DFT results

zinc-blende manganese(II) selenide by r2SCAN -> cell volume (8 atoms) 199.3 Å³
orthorhombic Mo3Pt5 (space group Cmmm, No. 65) by PBEsol -> cell volume 239.5 Å³, number of atoms in the cell 16
hexagonal Zr5NbC2N4 (space group P-6m2, No. 187) by r2SCAN -> cell volume 145.5 Å³, number of atoms in the cell 12
monoclinic In6Se7 (space group P2_1/m, No. 11) by PBE -> cell volume (Z = 2) 707.5 Å³
orthorhombic LiAg3TiSe2S2 (space group Cmm2, No. 35) by PBEsol -> cell volume (18 atoms) 416.4 Å³
Rb2Li2SeTe (space group P4mm) by PBEsol -> cell volume 171.1 Å³, number of atoms in the cell 6
orthorhombic HfSnO4 (space group Cmmm, No. 65) by PET-OMat-S (machine-learned potential) -> cell volume 152.2 Å³, number of formula units Z 2
trigonal cuprous iodide (space group P3m1, No. 156) by PBE+D3(BJ) -> cell volume (Z = 6) 309.2 Å³
monoclinic Ge2H8N2 (space group P2_1/c, No. 14) by HSE06+D3 -> cell volume 272.8 Å³, number of atoms in the cell 24, volume per atom 11.37 Å³
rock-salt aluminium phosphide (space group Fm-3m, No. 225) by r2SCAN -> cell volume 128.3 Å³, number of formula units Z 4
monoclinic MgTiS3 (space group Cm, No. 8) by MACE-MPA-0 (machine-learned potential) -> cell volume (Z = 4) 402.6 Å³
tetragonal Ca2PdPt3As4 (space group P-4m2, No. 115) by r2SCAN -> cell volume 192.1 Å³, number of atoms in the cell 10, volume per atom 19.21 Å³
Sr5Rh2Ag2 (space group Cmce) by r2SCAN -> cell volume 1087 Å³, number of atoms in the cell 36, volume per atom 30.20 Å³
trigonal Li2FCl (space group P3m1, No. 156) by r2SCAN -> cell volume 60.04 Å³, number of formula units Z 1
tetragonal LiCuCoF6 (space group P4_2nm, No. 102) by r2SCAN -> cell volume (Z = 2) 189.7 Å³
LiBa2AgAs2 (space group P-6m2) by HSE06 -> cell volume (6 atoms) 164.9 Å³